DFT results

## Cu₈O₈(NO₃) (space group Fmm2, no. 42)
r2SCAN meta-GGA results
g(EF): 0.13 per eV per atom

## LaY₂Al₃ (space group P4/mmm, no. 123)
r2SCAN meta-GGA results
g(EF): 0.39 per eV per atom

## TaNbGe (space group Fmmm, no. 69)
r2SCAN meta-GGA results
g(EF): 0.63 per eV per atom

## Sr₃Mg₇Ag₄ (space group C2/m, no. 12)
r2SCAN meta-GGA results
g(EF): 0.52 per eV per atom

## dititanium nitride (space group P-3m1, no. 164)
r2SCAN meta-GGA results
g(EF): 0.75 per eV per atom

## Ca₄RuGa (space group C2/c, no. 15)
r2SCAN meta-GGA results
g(EF): 0.37 per eV per atom

## Hg2SeS (space group P-4m2)
r2SCAN+rVV10 results
g(EF): 0.006 per eV per atom

## FePt₇Cu₄ (space group C2/m, no. 12)
r2SCAN meta-GGA results
g(EF): 0.53 per eV per atom

## EuIrSn₂ (space group Cmcm, no. 63)
r2SCAN meta-GGA results
g(EF): 0.54 per eV per atom

## Fe6GaSi (space group P4/mmm)
r2SCAN meta-GGA results
g(EF): 0.59 per eV per atom

## MgRhAuIn (space group P4mm, no. 99)
r2SCAN meta-GGA results
g(EF): 0.34 per eV per atom

## Sc4Ru2CuSn (space group R-3m)
r2SCAN meta-GGA results
g(EF): 0.54 per eV per atom

## Sr₄N₂Br (space group R-3m, no. 166)
r2SCAN+rVV10 results
g(EF): 0.13 per eV per atom

## VW₁₄Mo (space group Cmmm, no. 65)
r2SCAN meta-GGA results
g(EF): 0.35 per eV per atom

## La₄Ag₃Ga (space group P4/mmm, no. 123)
r2SCAN meta-GGA results
g(EF): 0.70 per eV per atom

## Ca₂LaAg₉ (space group R-3m, no. 166)
r2SCAN meta-GGA results
g(EF): 0.53 per eV per atom

## RuV2Te6 (space group C2/c)
r2SCAN+rVV10 results
g(EF): 0.29 per eV per atom

## V₂Co₂Pt (space group P4/mbm, no. 127)
r2SCAN meta-GGA results
g(EF): 0.40 per eV per atom

## La2Pd5Pt (space group Pbam)
r2SCAN meta-GGA results
g(EF): 0.24 per eV per atom

## Pd₆AgGe (space group P4/mmm, no. 123)
r2SCAN meta-GGA results
g(EF): 0.62 per eV per atom

## Sr₃Rh₂Zn₄ (space group C2/m, no. 12)
r2SCAN meta-GGA results
g(EF): 0.46 per eV per atom

## Fe5Co6Ga (space group Immm)
r2SCAN meta-GGA results
g(EF): 0.18 per eV per atom

## La2RhPt3As4 (space group P-4m2)
r2SCAN meta-GGA results
g(EF): 0.37 per eV per atom

## Ba2AgAuAs2 (space group P-6m2)
r2SCAN+rVV10 results
g(EF): 0.017 per eV per atom

## Pd₇Cu₃ (space group C2/m, no. 12)
r2SCAN meta-GGA results
g(EF): 0.99 per eV per atom

## La₄Bi₂Sb (space group I-42d, no. 122)
r2SCAN+rVV10 results
g(EF): 0.93 per eV per atom

## TaNb₂VSe₈ (space group R3m, no. 160)
r2SCAN+rVV10 results
g(EF): 0.33 per eV per atom

## HgIn₄Te₃ (space group Pmn2₁, no. 31)
r2SCAN+rVV10 results
g(EF): 0.006 per eV per atom

## ZrVIr (space group Imma)
r2SCAN meta-GGA results
g(EF): 0.63 per eV per atom

## LaMgCu4Al2 (space group R-3m)
r2SCAN meta-GGA results
g(EF): 0.67 per eV per atom

## Hf₂NbRh (space group P4/mmm, no. 123)
r2SCAN meta-GGA results
g(EF): 0.87 per eV per atom

## SrCd₂ (space group Imma, no. 74)
r2SCAN meta-GGA results
g(EF): 0.59 per eV per atom